DFT results

monoclinic La2NiPtO6 (C2/m) / r2SCAN+U / magnetic moment: 0.00 μB/atom
Ba2NiPt4Sb3 (P-4m2) / r2SCAN / magnetic moment: 0.00 μB/atom